Computed values

Ba2Mn2FeCoP4 (space group #21) | DFT (PBEsol) | cell volume V (Z = 2): 347.5 Å³